{"compound": "NaCdF3", "space_group": "#161", "method": "hybrid DFT (HSE06)", "unit cell volume (hexagonal axes) [Å³]": 439.7, "number of atoms in the cell": 30}
{"compound": "monoclinic zinc diarsenide", "method": "DFT (PBEsol)", "unit cell volume [Å³]": 550.9, "number of atoms in the cell": 24}
{"compound": "ZrCo6Si2Ge4", "space_group": "#187", "method": "PET-OMat-S (machine-learned potential)", "unit cell volume [Å³]": 167.1, "number of atoms in the cell": 13}
{"compound": "InGeI2Br", "space_group": "#8", "method": "DFT (PBEsol)", "unit cell volume (20 atoms) [Å³]": 683.7}
{"compound": "CaLa2TiO6", "space_group": "#146", "method": "SevenNet-l3i5 (machine-learned potential)", "unit cell volume (hexagonal axes, Z = 3) [Å³]": 423.2, "volume per atom [Å³]": 14.11}
{"compound": "YZr2Sn", "space_group": "#63", "method": "DFT (r2SCAN)", "unit cell volume [Å³]": 411.8, "number of atoms in the cell": 16}
{"compound": "Ag16MnAl7SiB7O32", "space_group": "#1", "method": "DFT (r2SCAN)", "unit cell volume (64 atoms) [Å³]": 713.6, "volume per atom [Å³]": 11.15}
{"compound": "Al3As2Bi", "space_group": "#44", "method": "N12", "unit cell volume [Å³]": 300.8, "number of formula units Z": 2}
{"compound": "CdHg2Te3", "space_group": "I-4m2", "method": "Stillinger-Weber (force field)", "unit cell volume (Z = 2) [Å³]": 405.5}
{"compound": "SrRhBi2", "space_group": "Immm", "method": "r2SCAN+rVV10", "unit cell volume (Z = 8) [Å³]": 866.6}
{"compound": "KCaCrO4F", "space_group": "Pna21", "method": "DFT (r2SCAN)", "unit cell volume [Å³]": 1178, "number of formula units Z": 8}
{"compound": "LaCo2C2", "space_group": "#139", "method": "DFT (PBEsol)", "unit cell volume [Å³]": 118.8, "number of formula units Z": 2, "volume per atom [Å³]": 11.88}
{"compound": "CsHTe·H2O", "space_group": "#1", "method": "DFT (r2SCAN)", "unit cell volume (Z = 1) [Å³]": 144.2}
{"compound": "CaSn", "space_group": "#123", "method": "DFT (r2SCAN)", "unit cell volume [Å³]": 55.38, "number of formula units Z": 1}
{"compound": "TlCl", "space_group": "Pm-3m", "method": "PET-OMATPES (a learned potential that was trained on r2SCAN), at its own relaxed structure and not DFT's", "unit cell volume (Z = 1) [Å³]": 56.50, "volume per atom [Å³]": 28.25}
{"compound": "LiBa2Fe2N3", "space_group": "#15", "method": "DFT (r2SCAN)", "unit cell volume [Å³]": 548.8, "number of atoms in the cell": 32, "volume per atom [Å³]": 17.15}
{"compound": "Ta3Ru", "space_group": "P4/mmm", "method": "AM05", "unit cell volume (Z = 1) [Å³]": 65.87}
{"compound": "bcc niobium metal", "method": "MACE-MPA-0 (machine-learned potential)", "unit cell volume (2 atoms) [Å³]": 36.49}
{"compound": "Cd2TaN3", "space_group": "#12", "method": "DFT (r2SCAN)", "unit cell volume [Å³]": 301.9, "number of formula units Z": 4}
{"compound": "Y6AgGa5", "space_group": "#65", "method": "DFT (r2SCAN)", "unit cell volume (24 atoms) [Å³]": 551.0}
{"compound": "In3GaO6", "space_group": "#146", "method": "MACE-MPA-0 (machine-learned potential)", "unit cell volume (hexagonal axes) [Å³]": 370.1, "number of atoms in the cell": 30}
{"compound": "CuV2S4", "space_group": "Fd-3m", "method": "PET-OMat-S (machine-learned potential)", "unit cell volume (Z = 8) [Å³]": 961.2}
{"compound": "NiRh6Pt", "space_group": "#123", "method": "DFT (r2SCAN)", "unit cell volume (Z = 1) [Å³]": 109.3}
{"compound": "CaEu2AsCl3", "space_group": "#123", "method": "r2SCAN+rVV10", "unit cell volume [Å³]": 201.2, "number of formula units Z": 1}